Simulation summary

r2SCAN+rVV10 run on silicon(IV) selenide (SiSe2) in No. 14 finished: net magnetic moment = 0.00 μB per formula unit